Simulation summary

AMSET without the carriers' screening of phonons (r2SCAN's bands fitted to HSE06's, with spin-orbit coupling) gives rhombohedral Pb3BaTe4 in R-3m (temperature: 600, bands: hse06, carriers: holes, doping: 19) a Seebeck coefficient with 10¹⁹ holes per cm³ at 600 K by AMSET of 411 μV/K, a peak power factor with holes at 600 K by AMSET of 9.2 μW/(cm K²), a peak power factor with holes at 600 K by AMSET along the best axis of 10.5 μW/(cm K²), a ratio of the best axis's peak power factor with holes at 600 K by AMSET to the worst axis's at that doping of 1.5 and a peak figure of merit with holes at 600 K for an assumed lattice of 0.44.